{"formula": "Ti-Rh compound TiRh3", "sg": "Pm-3m, #221", "case": "(110) surface, a half layer of Rh termination above TiRh", "xc": "DFT (r2SCAN)", "surface energy γ [J m-2]": 2.56}
{"formula": "praseodymium aluminum silicide PrAlSi", "sg": "I41md, #109", "case": "(110) surface", "xc": "r2SCAN+rVV10", "surface energy γ [J m-2]": 1.37}
{"formula": "ScCoSi", "sg": "Pnma", "case": "(101) surface, ending in ScSi over Sc", "xc": "DFT (r2SCAN)", "surface energy γ [J m-2]": 1.58}
{"formula": "Cd3(BO3)2", "sg": "R-3c, #167", "case": "(01-12) surface", "xc": "DFT (r2SCAN)", "surface energy γ [J m-2]": 0.38}
{"formula": "Ba4N2Cl5", "sg": "Immm, #71", "case": "(110) surface", "xc": "r2SCAN+rVV10", "surface energy γ [J m-2]": 0.39}
{"formula": "Ge3SiS8", "sg": "Cc, #9", "case": "(001) surface", "xc": "r2SCAN+rVV10", "surface energy γ [J m-2]": 0.14}
{"formula": "Ba2Zn2B6O13", "sg": "P-1, #2", "case": "(001) surface, Zn termination above 2 O", "xc": "DFT (r2SCAN)", "surface energy γ [J m-2]": 0.45}
{"formula": "Si13As9", "sg": "C2/m, #12", "case": "(001) surface", "xc": "DFT (r2SCAN)", "surface energy γ [J m-2]": 0.22}
{"formula": "SiN", "sg": "Pbca", "case": "(100) surface", "xc": "DFT (r2SCAN)", "surface energy γ [J m-2]": 2.38}
{"formula": "Ag2TeS3", "sg": "Cc, #9", "case": "(010) surface", "xc": "r2SCAN+rVV10", "surface energy γ [J m-2]": 0.46}
{"formula": "niobium carbide Nb5C2", "sg": "C2/c, #15", "case": "(100) surface", "xc": "DFT (LDA)", "surface energy γ [J m-2]": 2.77}
{"formula": "BaGeAs2", "sg": "I-42d", "case": "(110) surface", "xc": "DFT (r2SCAN)", "surface energy γ [J m-2]": 0.43}
{"formula": "Pu-Ni-Ga compound PuNi2Ga", "sg": "Pmma, #51", "case": "(001) surface", "xc": "r2SCAN+rVV10", "surface energy γ [J m-2]": 1.21}
{"formula": "GeSi3C4", "sg": "P63mc, #186", "case": "(21-30) surface", "xc": "r2SCAN+rVV10", "surface energy γ [J m-2]": 2.87}
{"formula": "gadolinium molybdenum oxide Gd2Mo3O12", "sg": "C2/c, #15", "case": "(11-1) surface", "xc": "r2SCAN+U", "surface energy γ [J m-2]": 0.51}
{"formula": "Fe-Ni compound FeNi2", "sg": "C2/m, #12", "case": "(001) surface, a half layer of Ni termination above Fe", "xc": "DFT (r2SCAN)", "surface energy γ [J m-2]": 2.69}
{"formula": "La3Pt2NiZnSn2", "sg": "Amm2", "case": "(110) surface, 7.8 Å film", "xc": "DFT (r2SCAN)", "surface energy γ [J m-2]": 1.19}
{"formula": "holmium gallium antimonide Ho16Ga31Sb", "sg": "Cm, #8", "case": "(112) surface", "xc": "DFT (r2SCAN)", "surface energy γ [J m-2]": 1.09}
{"formula": "Sc4SiB4S", "sg": "P-6m2, #187", "case": "(11-20) surface", "xc": "DFT (r2SCAN)", "surface energy γ [J m-2]": 1.63}
{"formula": "Sc-Ni-Ru compound ScNiRu", "sg": "Imma, #74", "case": "(011) surface, a half layer of Ru termination above Sc", "xc": "DFT (r2SCAN)", "surface energy γ [J m-2]": 2.44}
{"formula": "zirconium niobium boride Zr2NbB6", "sg": "P6/mmm, #191", "case": "(10-12) surface", "xc": "DFT (r2SCAN)", "surface energy γ [J m-2]": 2.99}
{"formula": "Be4GeAs4", "sg": "P-43m, #215", "case": "(211) surface", "xc": "DFT (r2SCAN)", "remark": "perhaps lowered by a distortion", "surface energy γ [J m-2]": 0.62}
{"formula": "Dy-Au-In compound DyAuIn", "sg": "P-62m, #189", "case": "(11-21) surface", "xc": "DFT (r2SCAN)", "surface energy γ [J m-2]": 1.11}
{"formula": "magnesium zinc selenide MgZnSe2", "sg": "P-4m2, #115", "case": "(112) surface", "xc": "r2SCAN+rVV10", "surface energy γ [J m-2]": 0.58}